Calculated properties

r²SCAN run on Ru4 Sc3 Ta1 (I4/mmm) finished: cell volume V (Z = 2) = 256.8 Å³
LDA run on Ga2AlAs3 (I-4m2) finished: cell volume V = 269.7 Å³, number of formula units Z = 2
PET-OMAD-S (machine-learned potential) run on Bi1 Br2 Ca4 P1 (P2/m) finished: cell volume V (8 atoms) = 231.4 Å³
r²SCAN run on Pd2 S4 Sr1 (P21/m) finished: cell volume V = 297.5 Å³, number of formula units Z = 2
r²SCAN run on Bi4 Lu3 Ni3 (I-43d) finished: cell volume V = 876.0 Å³, number of formula units Z = 4
r²SCAN run on Ga2 In2 N1 Sb3 (P3m1) finished: cell volume V (8 atoms) = 214.0 Å³, volume per atom = 26.75 Å³
rev-vdW-DF2 run on ordered PtS0.5Se1.5 (P3m1) finished: cell volume V = 124.1 Å³, number of atoms in the cell = 6
r2SCAN+rVV10 run on yellow-phase rubidium tin triiodide (Pnma) finished: cell volume V (Z = 4) = 859.8 Å³
r²SCAN run on Bi1 Th1 (Cmcm) finished: cell volume V = 265.0 Å³, number of formula units Z = 4
HSE06 run on Hf2Pb (I4/mcm) finished: cell volume V = 276.9 Å³, number of formula units Z = 4, volume per atom = 23.07 Å³
GGA-PBEsol run on Al6 Co1 Ga2 (P-62m) finished: cell volume V (9 atoms) = 140.1 Å³, volume per atom = 15.56 Å³
SevenNet-0 (machine-learned potential) run on Ni5 Pt1 (P-62m) finished: cell volume V = 70.18 Å³, number of formula units Z = 1
r²SCAN run on MnP-type nickel monosilicide (Pnma) finished: cell volume V (Z = 4) = 95.12 Å³
r2SCAN+D3(BJ) run on O5 Se1 Y2 (Aem2) finished: cell volume V (Z = 8) = 911.0 Å³
revPBE run on B3 K1 O9 Zn4 (P2/c) finished: cell volume V = 467.8 Å³, number of atoms in the cell = 34
MACE-MPA-0 (machine-learned potential) run on Cd1 Pb1 Rb4 Sn1 Zn1 (Cm) finished: cell volume V (16 atoms) = 676.8 Å³
r²SCAN run on Mg4CdHg5Te10 (C2) finished: cell volume V = 1391 Å³, number of formula units Z = 2
r²SCAN run on Ca3 Ga4 Ge4 (Immm) finished: cell volume V = 470.1 Å³, number of formula units Z = 2
PBE+U run on CaLaNiO4 (Cmcm) finished: cell volume V = 354.8 Å³, number of formula units Z = 4, volume per atom = 12.67 Å³
LDA run on Hg1 O2 Se1 Zr1 (P4/mmm) finished: cell volume V = 88.65 Å³, number of formula units Z = 1
MACE-MPA-0 (machine-learned potential) run on Hf1 Si4 Ti1 (C2/m) finished: cell volume V = 366.3 Å³, number of formula units Z = 4
Stillinger-Weber (force field) run on S4 Te1 Zn5 (R3m) finished: cell volume V (hexagonal axes) = 653.2 Å³, number of formula units Z = 3
r²SCAN run on O9 Sr3 W2 (R-3c) finished: cell volume V (hexagonal axes, Z = 6) = 1121 Å³
GGA-PBEsol run on Cu2 Hg1 Te2 (Pmmn) finished: cell volume V = 213.4 Å³, number of formula units Z = 2